Calculated properties

Compound	Space group	Case	Theory	Remark	Result
Fe0.74Zr0.17C0.09 glass	-	-	DFT (r2SCAN)	a learned potential made the glass	mass density 7.26 g cm⁻³
RhYGe	Pnma, no. 62	-	DFT (r2SCAN)	-	magnitude of the Ge quadrupole coupling constant 17.4 MHz; Ge NQR frequency ν_NQR (highest line) 2.84 MHz
C6H6CaCl2N2O	Pc	holes	r2SCAN+SOC	The holes are so heavy that they may hop rather than move in bands, which the calculation assumes	maximum power factor per unit relaxation time (PF/τ) at 300 K 4.6 ×10¹⁰ W/(m K² s)
ZnCuY2	P4/mmm, no. 123	-	DFT (r2SCAN)	-	absorption cross section per unit volume of a small sphere in water from 400 to 700 nm 21 μm²/μm³; absorption cross section per unit volume of a small sphere in water from 700 to 1350 nm 8.8 μm²/μm³
ZnCo2CaGe2	P-3m1, no. 164	-	DFT (r2SCAN)	-	hyperbolic bandwidth 0.00 eV; ⟨ε_2^inter⟩ (800–2500 nm) 22
Fe2Ra2RbF9	P1, no. 1	-	r2SCAN+U	-	electron DOS effective mass 3.2 mₑ; effective DOS N_c (T = 300 K) 1.4e+20 cm⁻³; energy separation to the next conduction band of the same spin 0.01 eV; separation between the spin-up and spin-down conduction band minima 0.03 eV; valence band DOS mass 22 mₑ; 300 K effective density of valence-band states N_V 2.5e+21 cm⁻³
Bi2Sb2Te3	R-3m, no. 166	-	r2SCAN+rVV10	-	mean linear thermal expansion coefficient at 300 K within the full quasi-harmonic approximation (r2SCAN) 18.3 ppm/°C; proportion of the positive part of the thermal expansion coefficient α at 300 K cancelled by phonons with Grüneisen parameter γ < 0, from r2SCAN with van der Waals corrections 0.00 %
Sn5Y8Ge	I-4, no. 82	-	DFT (r2SCAN)	-	electric field gradient V_zz at Ge 6.57 ×10²¹ V/m²; η_Q(Ge) 0.00; magnitude of the Ge quadrupole coupling constant 31.1 MHz; Ge NQR frequency ν_NQR (highest line) 5.19 MHz
hexagonal lanthanum sesquioxide	P-3m1, no. 164	O-site F (FO)	hybrid DFT (HSE06)	-	ε(+/-) − E_v 5.02 eV; E_c − ε(+/-) 0.28 eV
Si-N-C-H glass (29 at.% N, 11 at.% C and 10 at.% H, balance Si, density 2.714 g/cm³)	-	-	r2SCAN with HSE06's shift	a learned potential made the glass; this method failed a lab check: refractive index	refractive index at a wavelength of 633 nm 2.786
Ba2Sn	Fm-3m	Ba migration by the vacancy mechanism, charge: 2, path: the easiest	r2SCAN on a learned potential's paths	-	migration energy 0.53 eV
HfPdPtAu	I-4m2	-	PBEsol+SOC	-	superconducting Tc (mu* = 0.10) 0.00 K; superconducting Tc (mu* = 0.16) 0.00 K
Sn2AuAg	P4/mmm, no. 123	on the lattice of AgInSn2	HSEsol	doubtful	avg. Fermi velocity v_F 9.242 10⁵ m/s
LiTeO2Cl	P2_1/m, no. 11	-	r2SCAN+rVV10	-	effective mass of holes at an angle of 6° to [10−1] 0.74 mₑ; effective mass of holes in the b direction 4.4 mₑ; effective mass of holes at an angle of 7° to [101] 12 mₑ
V8Cr2Mn	C2/m	-	DFT (r2SCAN)	-	vanadium 3d occupation number per atom 4.0; occupied V 3d band center relative to the Fermi level -1.59 eV; chromium 3d occupation number per atom 5.3; occupied Cr 3d band center relative to the Fermi level -1.61 eV; manganese 3d occupation number per atom 5.9; occupied Mn 3d band center relative to the Fermi level -1.89 eV
BiLaBa2O6	C2/m, no. 12	O-site N (NO), site 8j at 0.04 0.26 0.31	r2SCAN with HSE06 band edges	-	PL FWHM (300 K, hole capture, initial charge -1) 0.55 eV
YInS3	Ama2	-	r2SCAN and r2SCAN+rVV10	signs depend on the cell's orientation	EO coefficient r33 4.28 pm/V; EO coefficient r23 -3.29 pm/V; EO coefficient r51 -1.83 pm/V; EO coefficient r13 -1.74 pm/V; EO coefficient r42 -1.11 pm/V
C24H24N2O8	P-1, no. 2	-	r2SCAN+rVV10	-	second-order elastic constant C44 3.9 GPa; second-order elastic constant C55 5.4 GPa; second-order elastic constant C66 4.1 GPa; second-order elastic constant C14 0.1 GPa; second-order elastic constant C15 -4.4 GPa; second-order elastic constant C16 -2.6 GPa
HfZrO4	P-1	self-trapped hole	DFT (r2SCAN)	-	trapping energy 0.35 eV; level position above the VBM 1.11 eV; structural distortion energy ΔE_dist 0.76 eV
LaGa3SnS7	P21/c	-	DFT (r2SCAN)	-	electron effective mass along a direction 10° from [100] 1.4 mₑ; electron effective mass m_e* at 10° from the (001) normal 2.5 mₑ; electron effective mass along [010] 2.9 mₑ
SnSbBS4	P2_1, no. 4	-	r2SCAN+rVV10 and r2SCAN	-	maximum thickness-shear electromechanical coupling coefficient k² 2.0 %; maximum e_31,f of a clamped film 0.62 C m⁻²; maximum energy harvesting figure of merit 0.87 GPa
Mn6MgO12	Cc, no. 9	-	r2SCAN+U shifted to the HSE06 gap	-	direct absorption edge (α = 1 μm⁻¹) 2.91 eV; calculated absorption onset energy minus bandgap 0.04 eV; direct absorption edge (α = 10 μm⁻¹) 3.32 eV; α at 589 nm (direct transitions only) 0.00 per μm; ideal PCE at 0.5 μm absorber thickness (direct transitions only) 5.6 %
NiIrZr2Ge4	Pm, no. 6	+1.5% uniaxial strain along [001]	DFT-PBEsol	-	density of states within about 0.2 eV of the Fermi energy 0.361 states/eV per atom; energy difference ΔE with respect to the unstrained lattice 1.497 meV per atom; σ (uniaxial, tension positive) 1.812 GPa
Pd7YSi2	I4/mmm, no. 139	-	DFT (r2SCAN)	-	electric field gradient V_zz at Y -1.74 ×10²¹ V/m²; η_Q(Y) 0.00; electric field gradient V_zz at Si -0.28 ×10²¹ V/m²; η_Q(Si) 0.00